First-principles data

r²SCAN gives trigonal Y₃Zn₂Ga (P-3m1, No. 164) a volume of the conventional unit cell of 136.3 Å³, a number of formula units Z of 1 and a volume per atom of 22.72 Å³.

PBEsol gives rhombohedral GaScO₃ (R3m, No. 160) a unit-cell volume (hexagonal axes, 15 atoms) of 173.5 Å³.

PW91 predicts that orthorhombic Sn₂HfTiO₆ (Amm2, No. 38) has a unit cell volume of 278.7 Å³ and a number of atoms in the cell of 20.

r2SCAN+rVV10 gives tetragonal Na₆H₂TeS (I-42m, No. 121) a volume of the unit cell of 382.8 Å³ and a number of formula units Z of 2.

rev-vdW-DF2 gives trigonal Hf₂Sn₃S₂Se₈ (P3m1, No. 156) a unit cell volume of 377.5 Å³ and a number of atoms in the cell of 15.

HSE06 predicts that tetragonal GeSiO₄ (I-4, No. 82) has a volume of the conventional unit cell of 188.2 Å³, a number of formula units Z of 2 and a volume per atom of 15.68 Å³.

r²SCAN gives Zn5TeSe4 (I-4m2) a cell volume V of 476.8 Å³, a number of atoms in the cell of 20 and a volume per atom of 23.84 Å³.

r²SCAN predicts that Ca4CdO5 (I4/m) has a conventional cell volume (Z = 2) of 271.8 Å³.